Simulation summary

Crystal & Space group & Case & Theory & Remark & Result \\
\hline
BiAl2SbO8 & Cmmm & at 600 K & r2SCAN & - & phonon frequency below which 50% of the heat is carried 89 1/cm; phonon frequency below which 90% of the heat is carried 285 1/cm \\
paralstonite Ba₀.₅Ca₀.₅CO₃ & - & point defect Ho_Ca, in the growth limit that most favours this defect & r2SCAN with HSE06 band edges & - & ΔHf (EF = E_VBM + Eg/2) 0.36 eV \\
TiRu(111) [Pm-3m]/La(0001) [P6₃/mmc] stack & - & - & r2SCAN+rVV10 & - & work of separation W_sep 3.81 J m⁻²; shortest interatomic distance across the interface 2.51 angstrom; CPD 0.88 eV \\
AsS₂ & C2/m & - & HSE06 & - & high-frequency relative permittivity 11.1; index of refraction (n) 3.34; n_max − n_min 1.441; below-bandgap Fresnel reflectance 0.290; electronic polarizability 11.9 Å³ per formula unit \\
SrAg₂SiSe₄ & I222 & - & r2SCAN and r2SCAN+rVV10 & signs depend on the cell's orientation & 52 component of the linear electro-optic tensor r 2.39 pm/V; 41 component of the linear electro-optic tensor r 1.85 pm/V; 63 component of the linear electro-optic tensor r 1.36 pm/V \\
ordered Rb₁.₅Na₀.₅RuO₄ & P-3m1 & - & r2SCAN & - & mh* (ab plane) 13 m_e; hole effective mass along c 29 m_e \\
titanium platinum nitride Ti₄PtN₂ & Cmcm & - & r2SCAN & - & R(450 nm) 49 %; R(550 nm) 50 %; R(633 nm) 56 %; R(650 nm) 56 % \\
anti-ThCr2Si2-type La₂BiO₂ & - & - & r2SCAN & - & elastic stiffness constant C11 115 GPa; elastic stiffness constant C12 54.1 GPa; elastic stiffness constant C13 37.0 GPa; elastic stiffness constant C33 95.5 GPa; elastic stiffness constant C44 24.2 GPa; elastic stiffness constant C66 47.8 GPa \\
strontium titanium oxide Sr₂Ti₇O₁₆ & R-3 & Sr vacancy diffusion, ion charge: 2, path: the easiest & HSE06 on a learned potential's paths & - & migration energy 1.30 eV \\
lanthanum gallium oxide La₃GaO₆ & Cmc2₁ & - & derived from the RPA on the volume (on r2SCAN's orbitals) & - & theoretical density from the RPA equilibrium volume 6.14 g/cc \\
FeCo2CuN & P4/mmm & - & r2SCAN & - & mean imaginary dielectric constant ε₂ due to interband transitions at wavelengths of 800 to 2500 nm 25 \\
Co₈TiMn₃Ga₄ intermetallic & Pm-3m & - & PBEsol & - & cell volume per atom 11.4 Å^3/atom \\
BaAl(BO₃)F₂ & P6₃/m & T = 600 K & r2SCAN & - & phonon frequency below which 50% of the heat is carried for a grain size of 100 nm 79 1/cm; phonon frequency below which 90% of the heat is carried for a grain size of 100 nm 465 1/cm \\
cesium sodium neptunium telluride CsNaNpTe₃ & P2₁/m & - & r2SCAN+rVV10 & - & unsigned on-site spin magnetic moment (Np, w/ SOC) 3.11 μB \\
Fe₄Al₃ intermetallic & I4/mmm & point defect V_Al[0], in the aluminum-rich limit, 4e position at fractional coordinates 0, 0, 0.29 & r2SCAN & - & defect formation energy without geometry optimisation 2.31 eV; change in total magnetic moment 1 μB \\
loellingite FeAs₂ & - & hole transport & HSE06 with spin–orbit coupling & - & thermoelectric power (TEP) at 900 K with doping of 1e+18 per cubic centimetre 704 uV/K; thermoelectric power (TEP) at 900 K with doping of 1e+19 per cubic centimetre 513 uV/K; thermoelectric power (TEP) at 900 K with doping of 1e+20 per cubic centimetre 324 uV/K \\
single-layer PtSe₂/NbSe₂ & - & - & r2SCAN+rVV10 & - & unrelaxed separation energy per unit area 0.303 J m⁻²; interfacial spacing 3.27 angstrom; WF of the contact 5.77 eV; change in vacuum level upon adsorption of the 2D material -0.334 eV \\
UPtGa intermetallic & P-62m & - & HSE06 & - & density of states within about 0.2 eV of the Fermi energy 0.297 states/eV per atom; spin polarization near EF 8.57 %; largest local magnetic moment (spin contribution) 1.981 μB \\
barium molybdenum nitride Ba₃MoN₄ & Pbca & - & HSE06 & - & ΔEf -0.90 eV atom⁻¹ \\
Li2GeAt4 & C2/m & - & HSE06 & - & calculated lowest direct bandgap 2.11 eV; calculated band gap including spin-orbit coupling 1.42 eV; calculated minimum direct band gap with spin-orbit coupling 1.42 eV \\
yttrium copper fluoride YCuF₆ & R-3 & - & r2SCAN & - & phonon free energy Fph(50 K) 51 meV per atom; phonon free energy Fph(100 K) 49 meV per atom; phonon free energy Fph(200 K) 36 meV per atom; phonon free energy Fph(298 K) 15 meV per atom; phonon free energy Fph(600 K) -89 meV per atom; phonon free energy Fph(1000 K) -285 meV per atom \\
Ca₄MgAu intermetallic & C2/c & - & r2SCAN & - & unscreened intraband plasma energy 3.25 eV; smallest principal Drude plasma energy ħω_p 3.02 eV; ħω of the lowest plasmon 4.39 eV; extent of the optically clear region above the plasmon energy 0.00 eV; −Re(ε)/Im(ε) at a wavelength of 633 nm 1.8; total solar absorptance of an opaque surface 24 % \\
AlP & P42/mnm & at 600 K & r2SCAN & - & lattice thermal conductivity (κl) along [100] 19 W m⁻¹ K⁻¹; κL,b 19 W m⁻¹ K⁻¹; lattice thermal conductivity along the c axis 29 W m⁻¹ K⁻¹ \\
trirutile-type Li₂TiF₆ & - & T = 300 K & r2SCAN & - & phonon frequency below which 50% of the heat is carried for a grain size of 100 nm 93 1/cm; phonon frequency below which 90% of the heat is carried for a grain size of 100 nm 291 1/cm \\
SnSTe & P-6m2 & - & HSE06 & doubtful: it includes the strain energy of another functional's geometry & ΔEf 0.14 eV atom⁻¹ \\
BaMgAu₂Al intermetallic & I-4m2 & - & r2SCAN & - & unscreened intraband plasma energy 4.67 eV; smallest principal Drude plasma energy ħω_p 3.31 eV; ħω of the lowest plasmon 4.21 eV; extent of the optically clear region above the plasmon energy 0.00 eV; −Re(ε)/Im(ε) at a wavelength of 633 nm 0.88; total solar absorptance of an opaque surface 32 % \\
NaReO₂F₄ & P-42₁m & - & r2SCAN+rVV10 & - & exfoliation energy 16.8 meV Å⁻²; E_exf per atom 25 meV per atom; single-layer ionisation potential 9.43 eV; monolayer electron affinity 5.64 eV \\
orthorhombic PtSi & Pnma & - & r2SCAN & - & B0 189 GPa \\
niobium rhodium phosphide NbRhP & Pnma & - & r2SCAN & - & interband imaginary permittivity ε″ at 3 eV 20; interband imaginary permittivity ε″ at 5 eV 11 \\
HfPt₂Ga₂ intermetallic & Pmmn & - & r2SCAN & - & cell volume per atom 17.9 Å^3/atom \\
CaZn2AlSi & I-4m2 & - & r2SCAN & - & Ca 3d partial density of states at the Fermi level per eV per Ca atom 0.21; Zn 3d partial density of states at the Fermi level per eV per Zn atom 0.008; Al 3p partial density of states at the Fermi level per eV per Al atom 0.21; Si 3p partial density of states at the Fermi level per eV per Si atom 0.14 \\
barium tellurium oxide glass (Ba/(Ba+Te) = 0.45) & - & - & r2SCAN+rVV10 & a learned potential made the glass; this method failed its lab check; its conductivities tend to be low & AF thermal conductivity at 100 K 0.269 W m⁻¹ K⁻¹; AF thermal conductivity at 150 K 0.311 W m⁻¹ K⁻¹; AF thermal conductivity at 200 K 0.337 W m⁻¹ K⁻¹; AF thermal conductivity at 250 K 0.356 W m⁻¹ K⁻¹; AF thermal conductivity at 400 K 0.387 W m⁻¹ K⁻¹; AF thermal conductivity at 500 K 0.396 W m⁻¹ K⁻¹ \\